DFT results

Lu2MgB4O10 (P21/c) by r²SCAN => volume of the conventional unit cell 298.5 Å³, number of atoms in the cell 34, volume per atom 8.780 Å³
V3PbC (vanadium lead carbide) (Pm-3m) by PBE => unit cell volume (Z = 1) 69.20 Å³
NdNiBi intermetallic (F-43m) by r²SCAN+rVV10 => volume of the unit cell 283.3 Å³, number of formula units Z 4, volume per atom 23.61 Å³
RbNaZrBr6 (rubidium sodium zirconium bromide) (P-31c) by r²SCAN+rVV10 => cell volume V (18 atoms) 644.8 Å³, volume per atom 35.82 Å³